Computed values

We ran r2SCAN meta-GGA on NaAl(CO₃)(OH)₂ in No. 74 and found that its Psp is 0.0 μC/cm2.
We ran r2SCAN meta-GGA on Ba4ZrTi3O12 in I4mm and found that its Psp is 24.5 μC/cm2, its barrier height for polarisation switching, upper bound is 5.9 meV/atom, its upper bound to the double-well depth of the polar distortion is 5.9 meV/atom, its intrinsic coercive field Ec (upper bound) is 4.4 MV/cm and its energy of the nonpolar reference structure relative to the polar phase is 5.9 meV/atom.
When HgMg₃O₄ in No. 31 is calculated with r2SCAN meta-GGA, the Psp is 76.7 μC/cm2, the barrier height for polarisation switching, upper bound is 59.9 meV/atom, the upper bound to the double-well depth of the polar distortion is 54.6 meV/atom, the intrinsic coercive field Ec (upper bound) is 28.3 MV/cm and the energy of the nonpolar reference structure relative to the polar phase is 54.6 meV/atom.
When BeZnTe₂ in No. 8 is calculated with r²SCAN+rVV10, the Psp is 54.5 μC/cm2, the barrier height for polarisation switching, upper bound is 278 meV/atom, the upper bound to the double-well depth of the polar distortion is 97.2 meV/atom, the intrinsic coercive field Ec (upper bound) is 101 MV/cm and the energy of the nonpolar reference structure relative to the polar phase is 97.2 meV/atom.
We ran r2SCAN meta-GGA on SrC₂O₂N₂ in No. 161 and found that its Psp is 5.2 μC/cm2, its barrier height for polarisation switching, upper bound is 26.3 meV/atom, its upper bound to the double-well depth of the polar distortion is 16.4 meV/atom, its intrinsic coercive field Ec (upper bound) is 244 MV/cm and its energy of the nonpolar reference structure relative to the polar phase is 16.4 meV/atom.
We ran r²SCAN+rVV10 on SnAu₂S₃ in No. 36 and found that its Psp is 29.2 μC/cm2, its barrier height for polarisation switching, upper bound is 52.2 meV/atom, its upper bound to the double-well depth of the polar distortion is 52.2 meV/atom, its intrinsic coercive field Ec (upper bound) is 20.5 MV/cm and its energy of the nonpolar reference structure relative to the polar phase is 52.2 meV/atom.